CuKO₉Si₄ (C2/m); DFT-r2SCAN; conventional cell volume (Z = 4): 939.6 Å³; volume per atom: 15.66 Å³